DFT results

| Compound | Space group | Method | Result |
|---|---|---|---|
| V$_2$RhPd | P4/mmm, tetragonal | r²SCAN | reflectance (λ = 450 nm) 63 %; reflectance (λ = 550 nm) 62 %; reflectance (λ = 633 nm) 65 %; reflectance (λ = 650 nm) 65 % |
| C$_{11}$H$_{10}$N$_2$O$_2$S$_2$ | P$\bar{1}$, triclinic | r2SCAN+rVV10 | ∂E$_g$/∂p -204 meV/GPa; computed band-gap deformation potential dE_g/d ln V 2.65 eV; computed volume deformation potential of the minimum direct band gap 1.74 eV; bulk modulus −V(∂P/∂V) 13.0 GPa |
| CaAgSn$_2$ | P4/mmm, tetragonal | r²SCAN | electric field gradient (EFG) V$_{zz}$ at calcium nuclei 0.24 ×10²¹ V/m²; quadrupole asymmetry parameter for calcium 0.00; magnitude of C$_Q$(Ca) 0.232 MHz; maximum calcium nuclear quadrupole resonance (NQR) frequency 0.050 MHz; electric field gradient (EFG) V$_{zz}$ at silver nuclei -1.33 ×10²¹ V/m²; quadrupole asymmetry parameter for silver 0.00 |
| BaAg2Te2 | P-3m1 | r2SCAN+rVV10 | Ag–Te nearest-neighbor distance 2.86 Å; Ba–Te nearest-neighbor distance 3.44 Å |